First-principles data

compound	space group	theory	remark	result
NiRh2	#71	r2SCAN meta-GGA	-	unit cell volume (Z = 2) 77.04 Å³
FeBrCl2	#12	r²SCAN+rVV10	-	unit cell volume 389.4 Å³; number of formula units Z 4
InP	#166	SevenNet-0 (machine-learned potential)	-	unit cell volume (hexagonal axes) 321.9 Å³; number of atoms in the cell 12
In2O	Pn-3m	r2SCAN meta-GGA	-	unit cell volume (6 atoms) 126.9 Å³
Pt2Si	#194	SevenNet-0 (machine-learned potential)	doubtful: it relaxed to a cell whose proportions differ from the given one's by over 8%	unit cell volume (6 atoms) 88.74 Å³; volume per atom 14.79 Å³
α-Zr	P63/mmc	DFT (PBEsol)	-	unit cell volume 44.97 Å³; number of atoms in the cell 2
Pt2SeS	#69	HSE06 hybrid DFT	-	unit cell volume 643.3 Å³; number of atoms in the cell 32; volume per atom 20.10 Å³
Hf3Al	#223	DFT-LDA	-	unit cell volume 154.7 Å³; number of formula units Z 2